Within r2SCAN+rVV10, AuKS (#63) (remark: without LO-TO splitting) is found to have a highest Γ-point phonon frequency of 331 cm^-1.